DFT results

[PET-OMAD-S (machine-learned potential)] TaNb₂WP₄ in R3m: unit cell volume (hexagonal axes) = 381.1 Å³, number of formula units Z = 3, volume per atom = 15.88 Å³
[r2SCAN+rVV10] NaMgSn in P6₃/mmc: unit cell volume = 147.8 Å³, number of atoms in the cell = 6, volume per atom = 24.63 Å³